DFT results

compound; symmetry; system; theory; relative enthalpy ΔH vs. the P42/mnm polymorph [meV/atom]
tetragonal CSe2; P42/mnm; at 4 GPa, initial structure P41212; rVV10; 2.25